Rb2Mn3Te4 [No. 72] was studied in Boltzmann equation in the hybrid HSE06 (remark: without scattering by spins), where its HSE06 anisotropy ratio (max/min) of the lattice thermal conductivity at 300 K equals 1.89, its smallest eigenvalue of the HSE06 κl tensor at 300 K equals 0.36 W/m·K and its mean phonon thermal conductivity at 300 K from Boltzmann transport with the HSE06 hybrid functional equals 0.54 W/m·K.